Simulation summary

Au₂Ru₂La₇ [Imm2, No. 44]
functional: r2SCAN
principal EFG component Vzz at the Ru site: -12.6 ×10²¹ V/m²
ηQ(Ru): 0.63
Ru NQCC (absolute value): 140 MHz
highest ν_NQR(Ru): 39.4 MHz